| Formula | Space group | Method | Remark | Result |
|---|---|---|---|---|
| Cr | Im-3m | r²SCAN | - | unit cell volume (2 atoms) 22.42 Å³ |
| TaTi | P6̄m2 | PET-OMAD-S (machine-learned potential) | - | volume of the unit cell 34.79 Å³; number of formula units Z 1; volume per atom 17.40 Å³ |
| sphalerite-type cadmium telluride | - | GGA-PBE | - | unit-cell volume (8 atoms) 290.0 Å³; volume per atom 36.25 Å³ |
| Li₂CsSb | Cmcm | r2SCAN+rVV10 | - | unit cell volume (Z = 4) 535.5 Å³ |
| Nb4SeS7 | P3m1 | GFN1-xTB (tight binding) | doubtful: it relaxed to a cell whose proportions differ from the given one's by over 8% | cell volume (12 atoms) 187.9 Å³ |
| SnZrSr₂O₆ | Fm3̄m | GGA-PBEsol | - | volume of the unit cell 548.1 Å³; number of formula units Z 4 |
| GdAuCd | P-62m | r²SCAN | - | conventional cell volume (9 atoms) 207.6 Å³ |
| LaAgAuSi2 | F222 | HSE | - | cell volume V 390.6 Å³; number of atoms in the cell 20; volume per atom 19.53 Å³ |